Compound	Space group	Method	Remark	Result
LuSF	#186	PBE	-	magnetic moment 0.00 μB/formula unit
AsSeS	#152	r²SCAN	-	net magnetic moment 0.00 μB per formula unit
Co₅W₃B₂	#65	r²SCAN	the magnetic order is undecided	net moment 0.00 μB/formula unit
La3Pt2Sn3	P-6	r²SCAN	-	net magnetic moment 0.00 μB/formula unit
Fe4Al3	I4/mmm	PBEsol+SOC	other calculations of this phase find no net moment	net magnetic moment 8.33 μB per formula unit
CaCrF4	I4/mcm	r²SCAN	the magnetic order is undecided	net magnetic moment per f.u. 4.00 μ_B
matlockite-type barium fluoroiodide	-	HSE06	-	magnetic moment 0.00 μB per formula unit
Re₂SnO₈	#164	r²SCAN	-	net magnetic moment 0.00 μB/formula unit
CuTi₇C₁₆O₄₈	#2	r²SCAN	the magnetic order is undecided	magnetic moment 3.00 μB/formula unit
Fe2CoMn	P4/mmm	AM05	other calculations of this phase find no net moment	net magnetic moment 7.45 μB/formula unit
MnZr₄P₆O₂₄	#148	r²SCAN	the magnetic order is undecided	magnetic moment per formula unit 5.00 μB
Mg₂CaI₃Br₃	#157	r²SCAN+rVV10	-	total magnetic moment 0.00 μB per formula unit
BaSrGd4O8	Pmc21	PBE+U	-	net magnetic moment 0.00 μB/formula unit
Ta₂Ni₂Mg₂O₉	#165	r²SCAN	-	magnetic moment 0.00 μB/formula unit
Co3CuInSb	P3m1	PBEsol	another spin order may be lower	total spin moment 1.1 μB per formula unit
Al₇AgY₂₄O₄₈	#8	r²SCAN	the magnetic order is undecided	magnetic moment per formula unit 2.00 μB
Ni₂PdPt	#160	PBEsol	another spin order may be lower	net magnetic moment 1.94 μB per formula unit
RuPoBr₆	#162	r²SCAN+rVV10	-	magnetic moment per formula unit 0.00 μB
ThTl₂Te₃	#12	r²SCAN+rVV10	-	total spin moment 0.00 μB per formula unit
güggenite (MgCu₂O₃)	-	r²SCAN+U	-	total magnetic moment 0.00 μB per formula unit
Co2WSi	Cm	r²SCAN	-	magnetic moment 1.06 μB per formula unit
CuYOTe	#129	r²SCAN	-	magnetic moment 0.00 μB/formula unit
MnLi₄F₇	#216	r²SCAN	another spin order may be lower	magnetic moment 4.00 μB per formula unit
V₂ZrS₄Se₂	#164	rVV10	another spin order may be lower	magnetic moment per formula unit 2.06 μB
CrAgRb₂S₄	#70	r²SCAN+rVV10	-	magnetic moment per formula unit 0.00 μB
Al₄NiNd₂Ge₂	#139	r²SCAN	4f moments left out	total magnetic moment 0.00 μB/formula unit
magnesium aluminate spinel	#227	PBEsol	-	total spin moment per formula unit 0.00 μB
Co₂TiSi	#225	PBEsol+SOC	-	total spin moment 1.96 μB/formula unit
OsRe₂LuSi₂	#38	PBEsol	-	net moment per formula unit 0.00 μB
barium triselenide (BaSe₃)	#113	r²SCAN+rVV10	-	total magnetization 0.00 μB per formula unit
VScSi	#129	PBEsol	-	net moment 0.34 μB/formula unit
Cr₄Zn₃O₆F₆	#217	PBE+U	another spin order may be lower	net magnetic moment 12.01 μB/formula unit